DFT results

Ir2ZrSi [Cmcm] by DFT (r2SCAN) -> cell volume (16 atoms) 248.2 Å³
intermetallic Ta<sub>3</sub>Ru<sub>2</sub>Ti [P4/mmm] by MACE-MPA-0 (machine-learned potential) -> unit-cell volume (Z = 1) 98.58 Å³
rocksalt hafnium monocarbide [Fm-3m] by PET-MAD-S 1.6 (machine-learned potential) -> volume of the conventional unit cell (Z = 4) 100.0 Å³
chalcopyrite magnesium silicon arsenide [I-42d] by DFT (PBEsol) -> unit cell volume (Z = 4) 374.1 Å³
Tl4CuSe3 [R3m] by DFT (PBEsol) -> conventional cell volume (hexagonal axes, 24 atoms) 650.4 Å³, volume per atom 27.10 Å³
SnGe2 [P-3m1] by LAK -> unit cell volume (Z = 2) 171.6 Å³
Li<sub>2</sub>SrAsH [Cmcm] by PET-OMat-S (machine-learned potential) -> unit-cell volume (20 atoms) 349.0 Å³
Hf<sub>2</sub>Al<sub>2</sub>C (hafnium aluminum carbide) [R-3m] by DFT (r2SCAN) -> unit-cell volume (hexagonal axes, 15 atoms) 266.1 Å³